{"formula": "HfTiSe₄", "sg": "#2", "xc": "r²SCAN+D3(BJ)", "cell volume V (12 atoms) [Å³]": 282.7}